Within MACE-MPA-0 (machine-learned potential), LaNi4Zn (space group P-6m2) is found to have a volume of the conventional unit cell (6 atoms) of 89.99 Å³.
Within r2SCAN, ScCo3Zn9 (space group C2/m) is found to have a volume of the conventional unit cell (Z = 2) of 359.1 Å³ and a volume per atom of 13.81 Å³.
Within PBEsol, BaLaPd2Ga2 (space group P-3m1) is found to have a conventional cell volume (Z = 1) of 143.1 Å³.
Within GFN1-xTB (tight binding), In<sub>3</sub>Ga<sub>3</sub>AsP<sub>5</sub> (space group Cm, #8) is found to have a cell volume V of 580.6 Å³, a number of formula units Z of 2 and a volume per atom of 24.19 Å³.
Within LDA, SnPtS4 (space group P3m1) is found to have a conventional cell volume of 118.9 Å³ and a number of formula units Z of 1.
Within rev-vdW-DF2, HfTiSnSe6 (space group Cm) is found to have a volume of the unit cell of 442.7 Å³, a number of atoms in the cell of 18 and a volume per atom of 24.60 Å³.
Within PBE+U, orthorhombic Sr4CoWO8 (space group Cmmm, orthorhombic) is found to have a conventional cell volume (28 atoms) of 408.0 Å³ and a volume per atom of 14.57 Å³.
SiO<sub>2</sub> (space group C2/m, #12) was studied in r2SCAN, where its unit-cell volume (24 atoms) equals 347.5 Å³.